Computed values

NaAgPdSe$_{2}$ (Cmc2$_{1}$) by r2SCAN+rVV10 -> magnetic moment 0.00 μB/formula unit
RuTeS (Pbca) by r2SCAN+rVV10 -> magnetic moment 0.00 μB/formula unit
Y$_{3}$InAs$_{2}$Te$_{2}$ (R3m) by r²SCAN -> magnetic moment 0.00 μB/formula unit
AgCr$_{4}$NiSe$_{8}$ (F-43m) by HSE06 (remark: doubtful; another spin order may be lower) -> magnetic moment 9.25 μB/formula unit
ReN (P63/mmc) by r²SCAN -> magnetic moment 0.00 μB/formula unit
TiNb$_{2}$Fe$_{3}$C (I4$_{1}$/amd) by r²SCAN -> magnetic moment 5.42 μB/formula unit
Ru3Be (Cmcm) by r²SCAN -> magnetic moment 0.00 μB/formula unit
MnFe$_{3}$Ni$_{2}$ (C2/m) by BLYP+SOC (remark: doubtful; another spin order may be lower) -> magnetic moment 5.10 μB/formula unit
Ti$_{4}$Rh$_{7}$Ge$_{6}$ (Im-3m) by r²SCAN -> magnetic moment 0.00 μB/formula unit
MoWIr2O8 (P-1) by LDA (remark: another spin order may be lower) -> magnetic moment 1.02 μB/formula unit
TaNbMn2Ni4 (P4/mmm) by optB86b-vdW (remark: another spin order may be lower) -> magnetic moment 4.70 μB/formula unit
Ba7MnHgGe (P4/nmm) by r²SCAN -> magnetic moment 0.42 μB/formula unit